Calculations on K5H3S5O14 [C2/m, #12] with r²SCAN yield a C11 of 33.7 GPa, a C12 of 19.8 GPa, a C13 of 13.4 GPa, a C22 of 39.4 GPa, a C23 of 10.0 GPa and a C33 of 36.2 GPa.

Calculations on CuTlK2Cl6 [I4/m, #87] with r2SCAN+rVV10 yield a net spin magnetic moment including spin–orbit interaction of 0.06 μB per formula unit.

With r²SCAN, we obtain for amorphous Ta0.9Ga0.1O2.4 on GaN (remark: a learned potential made the glass) a ρ (insulator) of 6.617 g/cm3 and an ε∞ of the gate dielectric of 3.832.

With r2SCAN+rVV10, we obtain for the Ag (111)/Si3N4 (10−10) (α-silicon nitride type) interface an interlayer distance at the interface of 1.98 angstrom.